* SrAuAl2 [Cmcm, No. 63]: r²SCAN free-carrier plasma energy without interband screening 4.29 eV, lowest principal unscreened plasma frequency 3.76 eV, lowest plasmon energy 10.98 eV, plasmonic quality factor −ε1/ε2 at 633 nm 0.05, solar absorptance αs (opaque) 44 %, VLT (10 nm film) 31 %
* orthorhombic sodium manganese(III) oxide: r²SCAN+U Na RMS displacement per axis at 298 K 0.091 Å, Mn RMS displacement per axis at 298 K 0.068 Å, O RMS displacement per axis at 298 K 0.078 Å
* Ca4Ag3Sn [Pmm2, No. 25], 119Sn Mössbauer parameters: r²SCAN Sn isomer shift relative to CaSnO3 or SnO2 2.01 mm/s, electric quadrupole splitting at the tin nucleus -1.16 mm/s, zz component of the Sn electric-field-gradient tensor in its principal axis system 13.8 ×10²¹ V/m², asymmetry parameter of the electric field gradient at Sn 0.28
* Ni5AlB2 [Immm, No. 71]: r²SCAN spectral reflectance R(λ) at 450 nm 48 %, spectral reflectance R(λ) at 550 nm 51 %, spectral reflectance R(λ) at 633 nm 60 %, spectral reflectance R(λ) at 650 nm 62 %
* BiZnO2F [P4mm, No. 99]: r²SCAN + spin-orbit coupling intrinsic carrier conc. (T = 900 K) 2.9e+16 cm^-3
* Y2NiIrAl4 [Amm2, No. 38]: r²SCAN Y 4d projected DOS at the Fermi level (states/eV per Y atom) 0.80, Ni 3d projected DOS at the Fermi level (states/eV per Ni atom) 0.35, Ir 5d projected DOS at the Fermi level (states/eV per Ir atom) 0.36, Al 3p projected DOS at the Fermi level (states/eV per Al atom) 0.38
* ZrTiCSb [P-6m2, No. 187]: r²SCAN number of electrons in occupied 4d states per Zr atom 3.1, number of electrons in occupied 3d states per Ti atom 2.8, Ti 3d-band center vs. EF (occupied states) -2.45 eV, number of electrons in occupied 2p states per C atom 3.3, C 2p-band center vs. EF (occupied states) -3.42 eV, number of electrons in occupied 5s states per Sb atom 1.6
* KNaCdSnS4 [I-4, No. 82]: HSE calculated band gap 3.1 eV
* SrAg2SiTe4 [I-42m, No. 121]: r²SCAN calculated band gap 0.2 eV
* NiSeO2 [P1, No. 1]: r²SCAN+U ω_max 823 cm-1, highest longitudinal-optic mode frequency at the Brillouin zone centre 821 cm-1, mean phonon frequency 303 cm-1, Debye temp. (from avg. phonon frequency) 581 K, max. phononic bandgap width 37 cm-1, zero-point energy correction 56.3 meV/atom
* Ti4RuPd [P4/mmm], (110) surface, 8.6 Å film: MACE-MPA-0 (machine-learned potential) surface energy σ 1.9 J/m2
* MnPd8Te2 [C2/m, No. 12]: r²SCAN ρλ product along the least favorable axis 31.6 ×10⁻¹⁶ Ω m²
* CoRu3 [P-6m2, No. 187]: r²SCAN Co 3d projected DOS at the Fermi level (states/eV per Co atom) 0.89, Ru 4d projected DOS at the Fermi level (states/eV per Ru atom) 0.69
* Cu3AsSe4 [I-42m], at 300 K: r²SCAN size of cubic forces relative to harmonic forces in per cent for classical thermal motion 25, 4ph percentage of the scattering rate of heat-carrying modes 14, coherences' conductivity κC as a percentage of total lattice thermal conductivity 3
* NiIr3Zn4 [I4/mmm, No. 139]: r²SCAN free-carrier plasma energy without interband screening 6.22 eV, lowest principal unscreened plasma frequency 5.55 eV, lowest plasmon energy 19.64 eV, plasmonic quality factor −ε1/ε2 at 633 nm 0.23, solar absorptance αs (opaque) 36 %, VLT (10 nm film) 29 %
* MnGaAl [Amm2, No. 38]: r²SCAN nearest-neighbour Mn–Al distance 2.52 Å, nearest-neighbour Mn–Ga distance 2.52 Å